| Compound | Space group | Theory | Remark | Magnetic moment [μB per formula unit] |
|---|---|---|---|---|
| MoO(OH) | Pmn21 | r²SCAN+U | - | 0.00 |
| CuMgVO4 | Imma | r²SCAN+U | - | 0.00 |
| Co2FeGeO6 | R3 | r²SCAN+U | - | 0.00 |
| L10 NiFe | P4/mmm | DFT-LDA | - | 2.90 |
| MnSn2TeO8 | Cmmm | r²SCAN+U | - | 0.00 |
| Bi2Ru2O7 | Fd-3m | r2SCAN meta-GGA | - | 0.00 |
| strontium perchlorate | P-1 | r2SCAN meta-GGA | - | 0.00 |
| SnF4 | I4/mmm | r2SCAN meta-GGA | - | 0.00 |
| C4H4O4Br2 | C2/c | r²SCAN+D4 | - | 0.00 |
| TiBrClF | P42mc | r²SCAN+rVV10 | the magnetic order is undecided | 1.0 |
| Gd4PdAs4 | R3m | r2SCAN meta-GGA | the magnetic order is undecided | 0.00 |
| Ag2AlFeS4 | I-4 | DFT-LDA | another spin order may be lower | 4.46 |